[DFT-r2SCAN] LaZrCo2Ga2 in P-3m1: electronic density of states near the Fermi level (within about 0.2 eV) = 0.717 states/eV per atom
[DFT-r2SCAN] HfNb2MoC4 in C2/m, monoclinic, +0.75% uniaxial strain parallel to [001]: mean atomic volume = 11.3 A^3/atom
[r²SCAN+SOC] Pt(SO4)2 in C2/m, monoclinic, n-type carriers: thermopower S with 1e+18 carriers/cm³ at 900 K = -788 uV/K, thermopower S with 1e+19 carriers/cm³ at 900 K = -589 uV/K, thermopower S with 1e+20 carriers/cm³ at 900 K = -392 uV/K, thermopower S with 1e+21 carriers/cm³ at 900 K = -197 uV/K
[DFT-r2SCAN] BaCoZnGa2 in P4/mmm, tetragonal: average net Bader charge per Ba atom = 1.08 e, average net Bader charge per Co atom = -0.62 e, average net Bader charge per Zn atom = -0.12 e, average net Bader charge per Ga atom = -0.17 e
[DFT-r2SCAN] LaVNiP2 in I-4m2, tetragonal: average Bader volume of La = 21.8 Å3, average Bader volume of V = 10.4 Å3, average Bader volume of Ni = 12.8 Å3, average Bader volume of P = 21.0 Å3
[r²SCAN+rVV10] C4H14Cl2NO8Sm in P21 (remark: 4f levels left out): pressure coefficient of the band gap dE_g/dP = 15.9 meV/GPa, calculated dE_g/d ln V = -0.34 eV, calculated volume deformation potential of the minimum direct band gap = -0.47 eV, inverse volume compressibility = 21.3 GPa
[DFT-r2SCAN] Fr2CO3·3H2O in P2/c: shortest H–O bond length = 0.98 Å, shortest C–O bond length = 1.27 Å, shortest Fr–O bond length = 3.11 Å
[DFT-HSE06] Rb2Pd3S4 in Fmmm, orthorhombic: calculated energy gap = 2.20 eV
[DFT-r2SCAN] NaSr3RuO6 in R-3c, rhombohedral: energy separation to the next valence band of the same spin = 0.00 eV
[DFT-r2SCAN] CaRhPdAl5 in Imm2, orthorhombic: interband part of Im ε(ω) at a photon energy of 0.5 eV = 85, interband part of Im ε(ω) at a photon energy of 0.75 eV = 48, interband part of Im ε(ω) at a photon energy of 1 eV = 41, interband part of Im ε(ω) at a photon energy of 1.25 eV = 32, interband part of Im ε(ω) at a photon energy of 1.5 eV = 19, interband part of Im ε(ω) at a photon energy of 2 eV = 15
[DFT-r2SCAN] Sn3SiSeO7 in C2 (remark: doubtful: the cell and its end members may not have kept one structure): ΔE_mix vs. C222 Sn3SiO8 and C222 Sn3SiSe8 = 177.7 meV atom⁻¹
[DFT-r2SCAN] ZrMnCu4 in F-43m, cubic: unscreened free-carrier plasma energy ħω_p = 4.13 eV, lowest volume plasmon energy Ep = 10.71 eV, −Re(ε)/Im(ε) at a wavelength of 633 nm = 0.09, percentage of solar radiation absorbed by an opaque slab = 40 %, T_lum (film thickness 10 nm) = 23 %, average interband contribution to Im(ε) in the 800–2500 nm range = 38